Computed values

TaRuPt2 in I4/mmm by DFT (r2SCAN) => ε_1 at 633 nm 9.7, optical dielectric constant (imaginary part, 633 nm) 33
In3NiMgLa in Pmma by DFT (r2SCAN) => absorption cross section per unit volume of a small sphere in water from 400 to 700 nm 13 μm²/μm³, absorption cross section per unit volume of a small sphere in water from 700 to 1350 nm 2.7 μm²/μm³
CoRuScP2 in I-4m2 by DFT (PBEsol) => E_form -1.03 eV per atom
AgCuBa2N in P21/m by r2SCAN+rVV10 => volume 25.8 Å³/atom
Bi3AlO6 in Cmc21 by DFT (r2SCAN) => refractive index n_a (E ∥ a) 2.385, n_b 2.344, index of refraction for c-polarized light 2.345
ordered PtIn0.5Ga0.5 in P4/mmm by vdW-DF-cx (remark: doubtful: it includes the strain energy of another functional's geometry) => E_form -0.43 eV per atom
In2Te, (100)-oriented film, about 9 Å thick by hybrid DFT (HSE06) (remark: doubtful) => E_vac − E_F 4.13 eV
Ti2Si3 in P63/mmc by DFT (LDA) => calculated band gap 0.00 eV
Mo(110) [Im-3m]/Si3Ge(112) [P-4m2] [diamond structure (110)] by r2SCAN+rVV10 (remark: this method failed a lab check: work of separation) => separation work 3.86 J/m^2
ZnPt4Sr2Si3 in P-4m2 by DFT (r2SCAN) => magnitude of the Zn quadrupole coupling constant 11.4 MHz, Zn NQR frequency ν_NQR (highest line) 3.41 MHz
Rh4CaO8 in R-3m by DFT (r2SCAN) (remark: metallic, and in good metals electrons carry most of the heat) => K/G 1.74, longitudinal speed of sound 5.43 km/s, speed of sound (transverse waves) 3.10 km/s, mean acoustic wave velocity 3.44 km/s, Debye characteristic temperature 434 K, glass limit of κ_lat 1.2 W m-1 K-1
La2NiRh3 in R-3m by DFT (r2SCAN) => occupation n_5d per La atom 2.3, E_F-referenced center of mass of the occupied La 5d partial DOS -2.76 eV, occupation n_4f per La atom 0.3, E_F-referenced center of mass of the occupied La 4f partial DOS -1.92 eV, occupation n_3d per Ni atom 8.8, E_F-referenced center of mass of the occupied Ni 3d partial DOS -1.68 eV
Rb6PdH2 in I4/mmm by r2SCAN+rVV10 => calculated density 2.35 g/cm³, E_coh 1.66 eV per atom, density of states at the Fermi level 0.421 per eV per atom
ordered Zn3Ga0.5Al0.5 in Amm2 by DFT (PBEsol) => E_form 0.03 eV per atom
RbLaO2(10-14) [R-3m]/Ge(110) [Fd-3m] by r2SCAN+rVV10 => separation work 0.689 J/m^2, shortest film–substrate distance 1.77 Å, interface dipole potential step ΔV -2.05 eV
La2O3 (lanthanum sesquioxide) in Pbcn by DFT (PBEsol) => lowest Γ-point phonon frequency excluding acoustic modes (imaginary reported as negative) 63.79 cm-1, mean electronic dielectric constant ε_∞ 4.703, direction-averaged n(0) 2.169 [expt.: La2O3 (P-3m1): electronic permittivity = 4 (from refractive index squared), refractive index = 2]